Computed values

* monoclinic Ni2SnPb7 (C2, #5): PBEsol (remark: doubtful: the cell and its end members may not have kept one structure) enthalpy of mixing ΔH_mix from the I4/mmm end members NiSn4 and NiPb4 2.802 meV atom⁻¹